Calculated properties

At the r²SCAN level, CsFeF6 (R-3) shows a ΔE_f of -2.36 eV/atom.

At the HSE level, RbCoTiSe3 (P2_1/m) shows a theoretical energy band gap of 0.84 eV.

At the r²SCAN level, CuCo5Se8 (F-43m) shows a rigidity modulus of 43.3 GPa, an E of 113 GPa, a Poisson coefficient of 0.30, a density of 6.65 g/cc, a B of 96.4 GPa and a Ranganathan–Ostoja-Starzewski anisotropy index of 0.00.

According to r²SCAN, BaCa2Au2 (I4/mmm) has a principal component of the electric field gradient at the barium site of 3.40 ×10²¹ V/m², a η_Q(Ba) of 0.00, a modulus of the barium nuclear quadrupole coupling e²Qq/h of 19.4 MHz, a highest ν_NQR(Ba) of 9.69 MHz, a principal component of the electric field gradient at the calcium site of 0.26 ×10²¹ V/m² and a η_Q(Ca) of 0.00.

According to r2SCAN+rVV10, La3AlTe6 (Cmc2_1) has a rigidity modulus of 17.8 GPa, an E of 46.6 GPa, a Poisson coefficient of 0.31, a density of 5.61 g/cc, a B of 40.2 GPa and a Ranganathan–Ostoja-Starzewski anisotropy index of 0.19.

According to r²SCAN, Mn3Co2RhAs3 (Amm2) has a bulk modulus B of 116 GPa.

At the r2SCAN+rVV10 level, TaN (11-20) [P-62m]/Cu2GeTe3 (010) shows a minimum distance across the interface d_min of 1.97 Å.

At the r²SCAN level, La4RuCu (C2/c) shows a 400–700 nm absorption cross section per volume of a sphere in water in the small-particle limit of 17 μm²/μm³ and a 700–1350 nm absorption cross section per volume of a sphere in water in the small-particle limit of 6.4 μm²/μm³.

At the r²SCAN level, Pd3CuH4 (Pbam) shows a volume per atom of 8.7 Å3/atom.

At the r²SCAN level, SrTaAsO6 (P312) (at T = 600 K) shows a single-grain lattice thermal conductivity κ_l (a axis, 100 nm grain) of 2.6 W/m-K, a phonon thermal conductivity in the b direction inside one 100 nm grain of 2.6 W/m-K and an intragranular κ_lat along the c axis (grain size 100 nm) of 1.4 W/m-K.

At the r²SCAN level, Dy3PbB(210) surface (Pm-3m) shows a surface formation energy of 1.40 J/m².

At the r²SCAN level, MgZr2Ni9 (P4/mmm) (remark: metallic, and in good metals electrons carry most of the heat) shows a ratio of bulk modulus to shear modulus of 2.01, a speed of sound (longitudinal) of 5.94 km/s, a speed of sound (transverse waves) of 3.24 km/s, a Debye-averaged speed of sound of 3.62 km/s, a Debye temperature (Θ_D) of 465 K and a minimum lattice contribution to the thermal conductivity of 1.3 W/m-K.

At the r²SCAN level, Pd5Ag (Cmmm) shows a principal component of the electric field gradient at the silver site of -0.56 ×10²¹ V/m² and a η_Q(Ag) of 0.51.

At the r2SCAN + spin-orbit coupling level, Ti2CrRh5 (Pbam) shows an anisotropy constant K of 0.11 MJ/m³, a magnetic hardness parameter κ of 1.30, a theoretical maximum energy product of 16 kJ/m³ and a spin-only saturation magnetization μ₀M_s of 0.29 T.

At the r2SCAN-L level, WTi5ZrN7 (R3m) (remark: doubtful: it includes the strain energy of another functional's geometry) shows a ΔE_f of -1.57 eV/atom.

At the r2SCAN+rVV10 and r2SCAN level, Cd2Zn2TeSe3 (C2) shows a band center of the strongest IR absorption of 181 cm-1, an intensity of the strongest infrared line of 257 km/mol, a total infrared intensity of 1296 km/mol and a maximum polar-mode LO frequency ω_LO of 233 cm-1.

At the r²SCAN level, Na2Pd(SO4)2 (P-1) shows a nearest-neighbour S–O distance of 1.46 Å, a nearest-neighbour Pd–O distance of 2.02 Å and a nearest-neighbour Na–O distance of 2.35 Å.

At the the study of a defect in HSE06 (with r2SCAN's lattice and size correction) level, F on O's site in BaGe2O5 (Cmce) shows a HSE06 donor ionization energy of 0.43 eV, a HSE06 defect acceptor level above the VBM of 3.53 eV and a deepest defect transition level measured from the nearer of the VBM and CBM (HSE06) of 0.43 eV.

At the HSE level, Sn4Te3S (Pmn21) shows a theoretical energy band gap of 0.29 eV.

According to PBEsol+DMFT, inverse Heusler Mn2FeGa (F-43m) (ε_biax = -3% in the (001) plane) has a maximum long-time d-shell magnetic moment in the paramagnetic phase of 2.858 μ_B and a largest instantaneous d-shell magnetic moment of 3.193 μ_B.

According to r2SCAN+rVV10, Cs5Sb2Br2 (Cmce) has a ⟨q_Bader⟩(Cs) of 0.75 e, a ⟨q_Bader⟩(Sb) of -1.02 e and a ⟨q_Bader⟩(Br) of -0.84 e.

At the GGA-PBEsol level, V3NbNi2 (P4/mmm) shows a theoretical energy band gap of 0.00 eV.

At the r²SCAN level, Ba24Zr5ReO36 (P-3) shows a ΔE_f of -3.01 eV/atom.

According to r²SCAN, BaMg2Ag2 (I4/mmm) has a mean Bader basin volume V_Bader of Ba of 30.6 Å³, a mean Bader basin volume V_Bader of Mg of 15.6 Å³ and a mean Bader basin volume V_Bader of Ag of 37.7 Å³.

At the r2SCAN+rVV10 level, La6RhSe3S2 (C2/m) shows a stiffness coefficient c46 of -9.9 GPa.

According to r²SCAN, the point defect Gd_Ca in Ca2Ru2O7 (I4_1/amd) (1 out of 8) (remark: doubtful: the cell isn't fully relaxed) has an average DOS within approximately ±0.4 eV of the Fermi level of 0.220 states/eV per atom, a spin polarization near the Fermi level of -26.45 %, a cell spin magnetic moment of 12.21 μ_B and a maximum local spin moment of 6.889 μ_B.

According to r2SCAN+U+rVV10, CoAu2F8 (C2/m) has a theoretical single-layer band gap of 0.00 eV.

At the rev-vdW-DF2 level, ZnAl2SnO6 (P-3m1) (ε_biax = +2.4% in the (0001) plane, all other strains zero) shows a theoretical energy band gap of 0.00 eV.

At the r²SCAN level, ZnSc2O4 (Fd-3m) shows a ⟨q_Bader⟩(Zn) of 1.35 e, a ⟨q_Bader⟩(Sc) of 2.07 e and a ⟨q_Bader⟩(O) of -1.37 e.

At the r2SCAN with HSE06 band edges level, F on S's site in Sr2YAg5S6 (C2/m) (site 4i at 0.4 0 0.27, in the growth that favours it most) shows a formation energy in the +1 charge state with the Fermi level at the valence band maximum of 0.27 eV, a formation energy in the 0 charge state with the Fermi level at the valence band maximum of 1.84 eV and a formation energy in the -1 charge state with the Fermi level at the valence band maximum of 2.95 eV.

According to r2SCAN+rVV10 with HSE06 band edges, the point defect F_O in ilmenite-type TiSnO3 (growth conditions giving the lowest defect formation energy) (remark: further charges may be stable) has a formation energy in the +1 charge state with the Fermi level at the valence band maximum of -0.48 eV and a formation energy in the 0 charge state with the Fermi level at the valence band maximum of 0.76 eV.

At the r²SCAN level, Y6Ir5Ga7 (P6_3/mcm) shows a Fermi-level density of states g(E_F) in the presence of SOC of 0.46 per eV per atom.